Formula	Symmetry	Functional	Result
TaNbGeSe	P1, triclinic	GGA-PBE	unit cell volume 142.2 Å³; number of atoms in the cell 8
Sc2Al4As5Se	C2	HSE	unit cell volume (Z = 2) 462.3 Å³; volume per atom 19.26 Å³
CH<sub>3</sub>F	P2<sub>1</sub>/c, monoclinic	r2SCAN+D3(BJ)	unit cell volume 169.9 Å³; number of formula units Z 4; volume per atom 8.494 Å³
orthorhombic AlInGa2As3Sb	Amm2, no. 38	r²SCAN	unit cell volume (16 atoms) 411.8 Å³; volume per atom 25.74 Å³
Ag<sub>2</sub>Zn<sub>2</sub>TeO<sub>6</sub>	C2/m, monoclinic	OFR2	unit cell volume 305.2 Å³; number of formula units Z 2; volume per atom 13.87 Å³
Y2Ni12Ge7	P-6	r²SCAN	unit cell volume 283.1 Å³; number of formula units Z 1
AuCuIn<sub>4</sub>	I422, tetragonal	PET-OMat-S (machine-learned potential)	unit cell volume 261.8 Å³; number of atoms in the cell 12
KNaLi<sub>2</sub>Be<sub>4</sub>SbP<sub>3</sub>	Cm, monoclinic	PET-OMAD-S (machine-learned potential)	unit cell volume 417.1 Å³; number of formula units Z 2
MnGeO<sub>4</sub>	P4<sub>2</sub>/m, tetragonal	r²SCAN	unit cell volume (24 atoms) 270.5 Å³; volume per atom 11.27 Å³
Ba<sub>3</sub>Cr<sub>2</sub>O<sub>8</sub>	R-3m, rhombohedral	BLYP	unit cell volume (hexagonal axes) 654.4 Å³; number of formula units Z 3; volume per atom 16.78 Å³
tetragonal PtS	-	GGA-PBE	unit cell volume (4 atoms) 76.05 Å³
Ca<sub>4</sub>TiSn<sub>3</sub>O<sub>12</sub>	R-3, rhombohedral	r²SCAN	unit cell volume (hexagonal axes, Z = 6) 1567 Å³
Hf<sub>2</sub>CrSi<sub>2</sub>	P4/mbm, tetragonal	SevenNet-0 (machine-learned potential)	unit cell volume (Z = 2) 161.1 Å³
K<sub>3</sub>Ag<sub>3</sub>As<sub>2</sub>	R-3m, rhombohedral	GGA-PBEsol	unit cell volume (hexagonal axes) 642.8 Å³; number of atoms in the cell 24; volume per atom 26.78 Å³
Cs2PdPt2Se4	Fmmm	GGA-PBEsol	unit cell volume 1030 Å³; number of formula units Z 4
InGa<sub>2</sub>Al<sub>3</sub>N<sub>6</sub>	Pm, monoclinic	r²SCAN	unit cell volume (Z = 1) 138.2 Å³
Sr<sub>4</sub>BiAs	Cmcm, orthorhombic	OFR2	unit cell volume (Z = 4) 841.8 Å³
AsI<sub>3</sub>	P-1, triclinic	r2SCAN+D4	unit cell volume (16 atoms) 627.0 Å³; volume per atom 39.19 Å³
TiVSiO5	C2/c	r2SCAN+U	unit cell volume 364.8 Å³; number of atoms in the cell 32
CsAu2Cl2I	P21/m	HSE	unit cell volume (12 atoms) 403.5 Å³
DyCuGe	P6<sub>3</sub>mc, hexagonal	r²SCAN	unit cell volume 112.3 Å³; number of atoms in the cell 6
Sc<sub>3</sub>Pd<sub>2</sub>Sn<sub>4</sub>	P-6, hexagonal	HISS+SOC	unit cell volume 189.2 Å³; number of atoms in the cell 9; volume per atom 21.03 Å³
PtFe<sub>4</sub>Ni<sub>3</sub>	C2, monoclinic	PET-OMat-S (machine-learned potential)	unit cell volume 191.4 Å³; number of formula units Z 2
HgPdTeO<sub>6</sub>	P-31c, trigonal	r²SCAN	unit cell volume (18 atoms) 230.9 Å³